{"compound": "La2TiNiO6", "space_group": "Fm-3m", "method": "r²SCAN", "unit-cell volume [Å³]": 475.6, "number of atoms in the cell": 40}
{"compound": "Be3 Mg3 Se4 Te2", "space_group": "No. 156", "method": "r²SCANh", "unit-cell volume [Å³]": 282.8, "number of atoms in the cell": 12}
{"compound": "Cs2 Hg2 Sn1 Te4", "space_group": "No. 12", "method": "LDA", "unit-cell volume [Å³]": 634.7, "number of formula units Z": 2}
{"compound": "TlInGa2Se4", "space_group": "I422", "method": "r²SCAN", "unit-cell volume (16 atoms) [Å³]": 422.4}
{"compound": "Hf3O", "space_group": "P-31m", "method": "PBEsol", "unit-cell volume (8 atoms) [Å³]": 134.6}
{"compound": "alpha-quartz-type FePO4", "space_group": "No. 152", "method": "r²SCAN+U", "unit-cell volume (Z = 3) [Å³]": 248.9}
{"compound": "half-Heusler ZrCoAs", "method": "PBE", "unit-cell volume [Å³]": 199.2, "number of formula units Z": 4}
{"compound": "Al1 Ru3 Ti4", "space_group": "No. 47", "method": "r²SCAN+D3(BJ)-ATM+SOC", "unit-cell volume (8 atoms) [Å³]": 117.0}